| Crystal | Symmetry | System | Method | Result |
|---|---|---|---|---|
| lanthanum hafnium oxide La₂HfO₅ | Cmcm | 600 K | r²SCAN | lattice thermal conductivity (a) 3.1 W/(m K); lattice thermal conductivity (b) 2.1 W/(m K); lattice thermal conductivity (c) 3.3 W/(m K) |
| AsLi₃O₄ | Pmn2₁ | 300 K | r²SCAN | lattice thermal conductivity (a) 16 W/(m K); lattice thermal conductivity (b) 12 W/(m K); lattice thermal conductivity (c) 19 W/(m K) |
| AlPSe | C2/m | 600 K | r2SCAN+rVV10 | lattice thermal conductivity (a) 1.2 W/(m K); lattice thermal conductivity (b) 12 W/(m K); lattice thermal conductivity (c) 3.5 W/(m K) |
| barium yttrium chromium oxide Ba₂YCr₃O₇ | Pmmm | 300 K | r2SCAN+U | lattice thermal conductivity (a) 5.8 W/(m K); lattice thermal conductivity (b) 6.7 W/(m K); lattice thermal conductivity (c) 4.7 W/(m K) |
| Cd₂OSe | I-42d | 300 K | r²SCAN | lattice thermal conductivity 3.2 W/(m K); isotopically pure lattice thermal conductivity 3.3 W/(m K); lattice thermal conductivity in 100 nm grains 2.0 W/(m K); lattice thermal diffusivity 1.8 mm²/s; isochoric heat capacity 1.75 MJ/(m³ K); heat capacity weighted anharmonic linewidth percent of frequency 1.9 |
| Mn2GeSe4 | Pnma | at 600 K | r²SCAN | lattice thermal conductivity 0.93 W/(m K); isotopically pure lattice thermal conductivity 0.94 W/(m K); lattice thermal conductivity in 100 nm grains 0.82 W/(m K); lattice thermal diffusivity 0.53 mm²/s; isochoric heat capacity 1.74 MJ/(m³ K); heat capacity weighted anharmonic linewidth percent of frequency 6.7 |
| Ba2Cu(PO4)2 | C2/m | at 300 K | r²SCAN | lattice thermal conductivity (a) 3.1 W/(m K); lattice thermal conductivity (b) 3.4 W/(m K); lattice thermal conductivity (c) 2.5 W/(m K) |
| olivine-type GeNaO₄Sm | - | 300 K | r²SCAN | lattice thermal conductivity 3.5 W/(m K); isotopically pure lattice thermal conductivity 3.6 W/(m K); lattice thermal conductivity in 100 nm grains 2.5 W/(m K); lattice thermal diffusivity 1.6 mm²/s; isochoric heat capacity 2.24 MJ/(m³ K); heat capacity weighted anharmonic linewidth percent of frequency 2.4 |
| K2GeAs2 | Ibam | at 300 K | r2SCAN+rVV10 | lattice thermal conductivity (a) 1.1 W/(m K); lattice thermal conductivity (b) 0.87 W/(m K); lattice thermal conductivity (c) 2.5 W/(m K) |
| GeN₂Zn | P2₁/c | 300 K | r²SCAN | lattice thermal conductivity 38 W/(m K); isotopically pure lattice thermal conductivity 40 W/(m K); lattice thermal conductivity in 100 nm grains 11 W/(m K); lattice thermal diffusivity 15 mm²/s; isochoric heat capacity 2.48 MJ/(m³ K); heat capacity weighted anharmonic linewidth percent of frequency 0.84 |
| magnesium phosphide MgP₂ | Cmce | 300 K | r²SCAN | lattice thermal conductivity 3.5 W/(m K); isotopically pure lattice thermal conductivity 3.5 W/(m K); lattice thermal conductivity in 100 nm grains 2.6 W/(m K); lattice thermal diffusivity 1.8 mm²/s; isochoric heat capacity 1.92 MJ/(m³ K); heat capacity weighted anharmonic linewidth percent of frequency 2.2 |
| GeS₃SeZr | Cmc2₁ | 600 K | r2SCAN+rVV10 | lattice thermal conductivity 4.6 W/(m K); isotopically pure lattice thermal conductivity 4.7 W/(m K); lattice thermal conductivity in 100 nm grains 3.4 W/(m K); lattice thermal diffusivity 2.6 mm²/s; isochoric heat capacity 1.80 MJ/(m³ K); heat capacity weighted anharmonic linewidth percent of frequency 2.3 |